Simulation summary

| formula | space group | method | electric field gradient Vzz at Rh [×10²¹ V/m²] | EFG asymmetry parameter η at the Rh site | electric field gradient Vzz at Pd [×10²¹ V/m²] | EFG asymmetry parameter η at the Pd site | magnitude of the Pd quadrupole coupling constant [MHz] | highest-frequency Pd NQR line [MHz] |
|---|---|---|---|---|---|---|---|---|
| Rh2Pd | P-3m1 | r2SCAN | 0.21 | 0.00 | 2.77 | 0.00 | 44.3 | 13.3 |